Calculated properties

| Formula | Symmetry | System | Method | Remark | Result |
|---|---|---|---|---|---|
| hafnium thallium carbide (Hf2TlC) | P6_3/mmc | - | AM05 | - | calculated band gap 0.00 eV |
| barium yttrium copper selenide (BaYCuSe3) | Cmcm | conduction electrons | HSE06 + SOC | - | Seebeck coefficient (1e+18 cm⁻³ doping, 300 K) -418 μV/K; Seebeck coefficient (1e+19 cm⁻³ doping, 300 K) -226 μV/K; Seebeck coefficient (1e+20 cm⁻³ doping, 300 K) -76 μV/K |
| Cs4Au6S5 | P31m | - | r2SCAN+rVV10 | - | first-neighbor distance r(Au–S) 2.31 Å; first-neighbor distance r(Cs–S) 3.48 Å |
| CoGaGe | F-43m | - | hybrid DFT (HSE06) | - | minimum optical phonon frequency ω_min at the Γ point (imaginary modes negative) 185.4 cm⁻¹ |
| intermetallic Ca2Ni2Ag | Immm | - | DFT (r2SCAN) | - | C11 120 GPa; C12 75.6 GPa; C13 35.8 GPa; C22 92.9 GPa; C23 44.1 GPa; C33 94.9 GPa |
| LiAlSe2 (lithium aluminum diselenide) | P-3m1 | - | DFT (PBEsol) | - | volume per atom 18.3 Å³/atom |
| A15 V3Sn | Pm-3n | -0.5% biaxial strain in the (111) plane | DFT (PBEsol) | - | ΔE vs. the undeformed cell -0.016 meV atom⁻¹; mean biaxial stress (tension positive) 0.019 GPa |
| Pbcn W2C(010) on R-3 Mo3Te4(10-11) | - | - | r2SCAN+rVV10 | - | ideal work of separation 2.24 J/m2; shortest interatomic distance across the interface 2.73 Å; ΔΦ (W2C relative to Mo3Te4) -0.437 eV |
| ordered Mg0.5Hg0.5S | R3m | at 1 GPa | DFT (PBEsol) | - | volume per atom 23.6 Å³/atom |
| CaBaSeTe | R3m | - | PET-MAD-S 1.6 (machine-learned potential) | without LO-TO splitting | ω_max(Γ) 199 cm⁻¹ |
| K2Zn3SnAs4 | Cm | - | r2SCAN+rVV10 | - | Vzz(Sn) -4.33 ×10²¹ V/m²; electric field gradient asymmetry η at the tin nucleus 0.36 |
| magnesium rhodium germanide (MgRhGe2) | Cmcm | - | DFT (r2SCAN) | - | average Bader volume per Mg atom 6.2 Å^3; average Bader volume per Rh atom 21.7 Å^3; average Bader volume per Ge atom 19.1 Å^3 |